Calculated properties

* Os₄Ho₅Ge₁₀ in P4/mbm, No. 127: r²SCAN (remark: 4f levels left out) ΔE_hull 0.0 meV/atom, total DOS at the Fermi energy 0.51 per eV per atom, unrenormalized Sommerfeld coefficient γ0 22.8 mJ/(mol K²), density 10.61 g/cc, SOC-corrected formation energy -0.604 eV atom⁻¹
* TaLaSr₂N₄ in Pmn2₁, No. 31: r²SCAN vibrational entropy S_vib at T = 50 K 22.4 J/(mol K), vibrational entropy S_vib at T = 100 K 66.4 J/(mol K), vibrational entropy S_vib at T = 200 K 144.0 J/(mol K), vibrational entropy S_vib at T = 298 K 204.0 J/(mol K), vibrational entropy S_vib at T = 600 K 328.0 J/(mol K), vibrational entropy S_vib at T = 1000 K 425.6 J/(mol K)